Simulation summary

r2SCAN meta-GGA predicts that Sc₂Rh₆P (space group Fm3̄m) has a mass density of 8.96 g/cm3, an E_hull (compound itself excluded from the hull) of -30 meV per atom, a cohesive energy of 5.76 eV/atom and a total DOS at the Fermi energy of 0.79 per eV per atom.
DD-r2SCANH with spin-orbit coupling gives HgBrCl (space group Pnma) an excess of the smallest direct bandgap over the fundamental bandgap at the DD-r2SCANH level of 0.10 eV.